Simulation summary

Within r2SCAN + SOC, trigonal Bi₂Mg₃ (remark: The undoped crystal's own electrons and holes change the coefficient by 10 μV/K or more up to 10²⁰ per cm³ at 300 K, up to 10²⁰ at 600 K and up to 10²⁰ at 900 K, and the second set's often at heavier doping and lower temperature too. Those values, of which some even have their sign reversed, hang on the overlap, and on giving electrons and holes the same relaxation time. r2SCAN can close a real gap. HSE06 gives these bands no gap) is found to have a undoped conductivity over relaxation time (300 K) of 14 ×10¹⁸ per Ω m s, a undoped conductivity over relaxation time (600 K) of 17 ×10¹⁸ per Ω m s and a undoped conductivity over relaxation time (900 K) of 22 ×10¹⁸ per Ω m s.
Sr₃Ca₃SnS₈ (strontium calcium tin sulfide) in R3̄m was studied in r2SCAN + SOC, where its undoped conductivity over relaxation time (900 K) equals 0.00076 ×10¹⁸ per Ω m s.
Within r2SCAN + SOC, Ba₂ZnBiAs (barium zinc bismuth arsenide) in P2₁/m (remark: The undoped crystal's own electrons and holes change the coefficient by 10 μV/K or more up to 10¹⁸ per cm³ at 600 K and up to 10¹⁹ at 900 K, and the second set's often at heavier doping and lower temperature too. Those values hang on the gap, and on giving electrons and holes the same relaxation time. r2SCAN usually makes a gap too narrow. HSE06 gives these bands a gap of 0.57 eV) is found to have a undoped conductivity over relaxation time (300 K) of 0.0015 ×10¹⁸ per Ω m s, a undoped conductivity over relaxation time (600 K) of 0.18 ×10¹⁸ per Ω m s and a undoped conductivity over relaxation time (900 K) of 1.1 ×10¹⁸ per Ω m s.
AgAuS (silver gold sulfide) in P2₁/m was studied in HSE06 + SOC, where its undoped conductivity over relaxation time (best conducting, 600 K) equals 0.0045 ×10¹⁸ per Ω m s, its undoped conductivity over relaxation time (best conducting, 900 K) equals 0.087 ×10¹⁸ per Ω m s, its undoped conductivity over relaxation time (second, 600 K) equals 0.0037 ×10¹⁸ per Ω m s, its undoped conductivity over relaxation time (second, 900 K) equals 0.079 ×10¹⁸ per Ω m s, its undoped conductivity over relaxation time (third, 600 K) equals 0.00098 ×10¹⁸ per Ω m s and its undoped conductivity over relaxation time (third, 900 K) equals 0.021 ×10¹⁸ per Ω m s.
Li₅Pt₂H₉ (lithium platinum hydride) in I4/mcm was studied in r2SCAN + SOC (remark: The undoped crystal's own electrons and holes change the coefficient by 10 μV/K or more up to 10¹⁹ per cm³ at 300 K, up to 10²⁰ at 600 K and up to 10²⁰ at 900 K, and the second set's often at heavier doping and lower temperature too. Those values, of which some even have their sign reversed, hang on the gap, and on giving electrons and holes the same relaxation time. r2SCAN usually makes a gap too narrow. HSE06 gives these bands a gap of 0.78 eV), where its undoped conductivity over relaxation time (300 K) equals 0.071 ×10¹⁸ per Ω m s, its undoped conductivity over relaxation time (600 K) equals 0.89 ×10¹⁸ per Ω m s and its undoped conductivity over relaxation time (900 K) equals 2.6 ×10¹⁸ per Ω m s.
HgZn3O4 in Pmn21 was studied in r2SCAN + SOC (remark: The undoped crystal's own electrons and holes change the coefficient by 10 μV/K or more up to 10¹⁹ per cm³ at 300 K, up to 10²⁰ at 600 K and up to 10²⁰ at 900 K, and the second set's often at heavier doping and lower temperature too. Those values, of which some even have their sign reversed, hang on the gap, and on giving electrons and holes the same relaxation time. r2SCAN usually makes a gap too narrow. HSE06 gives these bands a gap of 1.22 eV), where its undoped conductivity over relaxation time (300 K) equals 0.25 ×10¹⁸ per Ω m s, its undoped conductivity over relaxation time (600 K) equals 1.3 ×10¹⁸ per Ω m s and its undoped conductivity over relaxation time (900 K) equals 2.8 ×10¹⁸ per Ω m s.
Within r2SCAN + SOC, As₂Se₃ in R3̄m (remark: The undoped crystal's own electrons and holes change the coefficient by 10 μV/K or more up to 10¹⁸ per cm³ at 600 K and up to 10¹⁹ at 900 K, and the second set's often at heavier doping and lower temperature too. Those values, of which some even have their sign reversed, hang on the gap, and on giving electrons and holes the same relaxation time. r2SCAN usually makes a gap too narrow. HSE06 gives these bands a gap of 0.74 eV) is found to have a undoped conductivity over relaxation time (300 K) of 0.00012 ×10¹⁸ per Ω m s, a undoped conductivity over relaxation time (600 K) of 0.061 ×10¹⁸ per Ω m s and a undoped conductivity over relaxation time (900 K) of 0.67 ×10¹⁸ per Ω m s.
β-In₂S₃ was studied in r2SCAN + SOC, where its undoped conductivity over relaxation time (a, 900 K) equals 0.0019 ×10¹⁸ per Ω m s and its undoped conductivity over relaxation time (c, 900 K) equals 0.0014 ×10¹⁸ per Ω m s.
YCuO₃ (yttrium copper oxide) in Pbcm was studied in r2SCAN + SOC (remark: The undoped crystal's own electrons and holes change the coefficient by 10 μV/K or more up to 10¹⁸ per cm³ at 900 K, and the second set's often at heavier doping and lower temperature too. Those values hang on the gap, and on giving electrons and holes the same relaxation time. r2SCAN usually makes a gap too narrow), where its undoped conductivity over relaxation time (900 K) equals 0.0053 ×10¹⁸ per Ω m s.
CaZnAs (calcium zinc arsenide) in C2/m was studied in r2SCAN + SOC (remark: The undoped crystal's own electrons and holes change the coefficient by 10 μV/K or more up to 10¹⁸ per cm³ at 600 K and up to 10¹⁹ at 900 K, and the second set's often at heavier doping and lower temperature too. Those values hang on the gap, and on giving electrons and holes the same relaxation time. r2SCAN usually makes a gap too narrow. HSE06 gives these bands a gap of 0.77 eV), where its undoped conductivity over relaxation time (300 K) equals 1.3e-05 ×10¹⁸ per Ω m s, its undoped conductivity over relaxation time (600 K) equals 0.014 ×10¹⁸ per Ω m s and its undoped conductivity over relaxation time (900 K) equals 0.20 ×10¹⁸ per Ω m s.